DFT results

AuC2Cr4Ge (P-6m2, No. 187) by PBEsol+DMFT -> Sommerfeld parameter γ 23.176 mJ/(mol K²)
Co2Cu7Sn3 (P3m1, No. 156) by PBEsol+DMFT -> Sommerfeld parameter γ 25.02 mJ/(mol K²)
EuNi2Sb2 (I4/mmm, No. 139) by DFT (r2SCAN) -> energy above hull (E_hull) 24 meV atom⁻¹, atomisation energy per atom 3.91 eV/atom, electronic DOS g(EF) 0.56 per eV per atom, γ_bare 6.55 mJ/(mol K²), density 8.30 g/cm3, energy of formation including the spin-orbit interaction -0.595 eV/atom
hcp ruthenium by r2SCAN with the coupling to phonons -> γ (r2SCAN, with SOC correction if any) 2.67 mJ/(mol K²) [lab value: Sommerfeld coefficient = 2.95 mJ/(mol K²)]